Calculated properties

Crystal; Space group; Method; Remark; Result
PbSe3; No. 113; r2SCAN; -; "calculated density 7.06 g/cm³; energy relative to the most stable decomposition products 115 meV/atom; crystal binding energy relative to isolated atoms 2.82 eV per atom"
Cr6C; No. 47; r2SCAN; -; "calculated density 6.45 g/cm³; energy relative to the most stable decomposition products 231 meV/atom; crystal binding energy relative to isolated atoms 3.85 eV per atom; Fermi-level density of states 0.51 per eV per atom"
Ce2MnO4; No. 227; r2SCAN+U; -; calculated density 5.68 g/cm³
Zn2AsBr; No. 55; r2SCAN+rVV10; -; "calculated density 4.94 g/cm³; crystal binding energy relative to isolated atoms 2.47 eV per atom"
amorphous GeSbS (atomic ratio Ge:Sb:S = 37:24:39); -; r2SCAN+rVV10; a learned potential made the glass; "mass density (ρ) 4.365 g/cm³; modulus of elasticity 33.959 GPa; mean coordination number 3.007; average bond length 2.483 angstrom; formation energy -0.090 eV per atom"
Rb3KAu4Zn4; No. 164; r2SCAN; -; "calculated density 5.96 g/cm³; crystal binding energy relative to isolated atoms 2.12 eV per atom; Fermi-level density of states 0.212 per eV per atom"
Rh2Pd3Bi4; Cmcm; r2SCAN+rVV10; -; "calculated density 12.29 g/cm³; energy relative to the most stable decomposition products 11 meV/atom; crystal binding energy relative to isolated atoms 4.15 eV per atom; Fermi-level density of states 0.50 per eV per atom"
LiAgFeNbO5; No. 29; r2SCAN; -; "calculated density 5.20 g/cm³; energy relative to the most stable decomposition products 51 meV/atom; crystal binding energy relative to isolated atoms 5.30 eV per atom"
amorphous Hf48Y33Si19 oxide; -; r2SCAN+rVV10; a learned potential made the glass; "mass density (ρ) 6.719 g/cm³; modulus of elasticity 122.707 GPa; average cation CN 5.962; average bond length 2.119 angstrom; formation energy -3.631 eV per atom"
Sr24Ti7GeO40; I-4m2; r2SCANh; -; "calculated density 4.84 g/cm³; energy relative to the most stable decomposition products 63 meV/atom"
BaGa7; No. 12; r2SCAN; elastically unstable; calculated density 5.97 g/cm³
KNaLiP7; No. 2; r2SCAN; -; "calculated density 1.94 g/cm³; energy relative to the most stable decomposition products 9 meV/atom; crystal binding energy relative to isolated atoms 3.17 eV per atom"